DFT results

Ti2InC (titanium indium carbide) in R-3m / r2SCAN / shortest Ti–C distance: 2.12 angstrom / shortest Ti–In distance: 3.03 angstrom
Ti5TaN6 (titanium tantalum nitride) in C2/m, (010) face, 13.5 Å thin film / r2SCAN / surface energy σ: 2.8 J/m²
CdAgCu intermetallic in I4mm / LDA / density of electronic states g(E) within roughly 0.2 eV on either side of the Fermi level: 0.261 states/eV per atom
Ba2Cu2CoO2S2 in I4/mmm, at 6 GPa / PET-OMat-S (machine-learned potential) (remark: doubtful: it relaxed to a cell whose proportions differ from the given one's by over 8%) / min. optical phonon freq. at Γ (imag. as negative): 57.54 cm-1
CuInHfTe2Se in Cmcm / r2SCAN+rVV10 / energy offset between the first and second valence bands: 0.03 eV
Tl3Ga3S3Te2Se in P31m / SevenNet-0+D3(BJ) (machine-learned potential) / ΔHf: -0.3 eV atom⁻¹
Mn2Pt9Al intermetallic in P4/mmm / r2SCAN / Mn atomic magnetic moment μ(Mn): 4.06 μ_B
Ca2Ni7GaP3 (calcium nickel gallium phosphide) in I-4m2 / r2SCAN / average Bader charge of Ca: 1.38 e / average Bader charge of Ni: -0.10 e / average Bader charge of Ga: 0.37 e / average Bader charge of P: -0.82 e
full-Heusler Ni2NbGa, (211) face, without spin polarization / r2SCAN+rVV10 / electron work function: 4.4 eV
P6_3/mmc Tb(10-11)/R-3m SrZrN2(10-14) / r2SCAN+rVV10 / minimum atom–atom distance between film and substrate: 2.24 angstrom / dipole-induced potential shift at the interface: 1.17 eV
Nb2O2(Se2O5)(SeO3)2 in Pc / r2SCAN / shortest Se–O distance: 1.63 angstrom / shortest Nb–O distance: 1.79 angstrom
Rh4ZnSi2 (rhodium zinc silicide) in C2/m / r2SCAN / incompressibility: 163 GPa